Er3Cu3Sb4 (I-43d), at 600 K; r2SCAN; frequency below which heat is carried (50%): 31 cm-1; frequency below which heat is carried (90%): 107 cm-1
cubic LiEu2(CN2)I3 (Fd-3m), temp. 300 K; r2SCAN; frequency below which heat is carried (50%): 29 cm-1; frequency below which heat is carried (90%): 82 cm-1